First-principles data

Within r2SCAN+rVV10, HgZnSeS (#160) is found to have a unit cell volume (hexagonal axes) of 286.9 Å³, a number of formula units Z of 3 and a volume per atom of 23.91 Å³. CrAl3 (#139) was studied in r²SCAN, where its volume of the unit cell (8 atoms) equals 117.6 Å³. TaGe2 (#139) was studied in GGA-PBE, where its unit cell volume equals 98.71 Å³ and its number of formula units Z equals 2. Mg3ZnGe4As8 (#1) was studied in HSE06, where its volume of the unit cell equals 388.8 Å³ and its number of formula units Z equals 1. Within GGA-PBE, ScAlN2 (#115) is found to have a unit cell volume of 50.11 Å³ and a number of atoms in the cell of 4. Within r2SCAN+rVV10, FeNiZn2 (#123) is found to have a unit cell volume (Z = 1) of 47.87 Å³ and a volume per atom of 11.97 Å³. Ir6LiAl5 (Cmmm) was studied in PET-OMat-S (machine-learned potential), where its volume of the unit cell equals 322.4 Å³ and its number of atoms in the cell equals 24. Cu2CdGeSeS3 (#8) was studied in r²SCAN, where its volume of the conventional unit cell (16 atoms) equals 328.8 Å³ and its volume per atom equals 20.55 Å³. Within GGA-PBE, TeO3 (R-3c) is found to have a conventional cell volume (hexagonal axes) of 292.2 Å³, a number of atoms in the cell of 24 and a volume per atom of 12.17 Å³. Within r²SCAN, Eu2AgAuAs2 (P-6m2) is found to have a unit cell volume of 141.1 Å³ and a number of atoms in the cell of 6. Within GGA-PBEsol, Ru2Ag3Cu3 (C2/m) is found to have a conventional cell volume of 222.3 Å³, a number of formula units Z of 2 and a volume per atom of 13.89 Å³. Within GGA-PBEsol, Mg2CdZnSe2S2 (Cm) is found to have a volume of the conventional unit cell of 381.9 Å³, a number of formula units Z of 2 and a volume per atom of 23.87 Å³. CaSiAs2 (#122) was studied in LDA, where its cell volume (16 atoms) equals 364.6 Å³. LiZn4AlSi6S6 (#36) was studied in GGA-PBEsol, where its volume of the unit cell (Z = 4) equals 1412 Å³. Within PET-MAD-S 1.6 (machine-learned potential), Sc3Ga5BAl3N12 (#157) is found to have a unit-cell volume (Z = 1) of 271.8 Å³ and a volume per atom of 11.33 Å³. PtCoO2 (#166) was studied in GGA-PBE, where its cell volume V (hexagonal axes) equals 126.2 Å³ and its number of formula units Z equals 3.